| Formula | Space group | Functional | Result |
|---|---|---|---|
| Hg3OBF7 | P3 | r2SCAN+rVV10 | cell volume 224.9 Å³; number of formula units Z 1; volume per atom 18.74 Å³ |
| Cd5S2Se3 | C2 | Stillinger-Weber (force field) | cell volume 530.2 Å³; number of formula units Z 2 |
| CoVO4 | Cmcm | r2SCAN+U | cell volume (Z = 4) 255.1 Å³; volume per atom 10.63 Å³ |
| Bi4Ge3O12 (bismuth germanate) | I4/mmm | rev-vdW-DF2 | cell volume 461.4 Å³; number of formula units Z 2; volume per atom 12.14 Å³ |
| rock-salt YBi | Fm-3m | PBEsol | cell volume 243.0 Å³; number of atoms in the cell 8 |
| BiPdCs2As | Ama2 | r2SCAN | cell volume (Z = 4) 766.0 Å³ |
| RaMgSbH | P3m1 | SCAN+rVV10 | cell volume 107.5 Å³; number of formula units Z 1 |
| MoNb2HfC4 | C2/m | MS-PBEl | cell volume (Z = 2) 179.7 Å³; volume per atom 11.23 Å³ |
| Pt2Co3Fe5 | P4/mmm | PBEsol | cell volume (Z = 1) 119.6 Å³ |
| CdCuAgSiTe4 | I-4 | r2SCAN+SOC | cell volume (16 atoms) 475.4 Å³ |
| C15 Au2Na | - | PBEsol | cell volume 474.0 Å³; number of formula units Z 8; volume per atom 19.75 Å³ |
| Sc3Y2Si4 | Pnma | r2SCAN | cell volume (36 atoms) 734.0 Å³; volume per atom 20.39 Å³ |
| VZrI6 | P-31m | r2SCAN+D3(BJ) | cell volume 303.5 Å³; number of atoms in the cell 8 |
| ScPd2Au | P4/mmm | r2SCAN | cell volume (Z = 1) 64.90 Å³; volume per atom 16.22 Å³ |
| Pt7Ge3Si | P-6m2 | HSE06 | cell volume (11 atoms) 174.3 Å³ |
| Mo2CCl2 | P-3m1 | HSE06+D3 | cell volume 78.95 Å³; number of formula units Z 1 |